Calculated properties

Formula & Symmetry & Functional & Result \\
\hline
Ag-Zn compound Ag2Zn5 & C2/m & r²SCAN & unscreened plasma energy of free electrons 8.24 eV; least unscreened plasma energy over polarisations 7.15 eV; lowest plasmon 10.87 eV; plasmonic quality −ε1/ε2 at 633 nm 1.0; sunlight absorbed by an opaque piece 20 %; daylight through a 10 nm film 17 % \\
PtYGeSi & Cmcm & r²SCAN & unscreened plasma energy of free electrons 4.65 eV; least unscreened plasma energy over polarisations 3.55 eV; lowest plasmon 17.22 eV; sunlight absorbed by an opaque piece 43 %; daylight through a 10 nm film 29 %; width of hyperbolic range 0.00 eV \\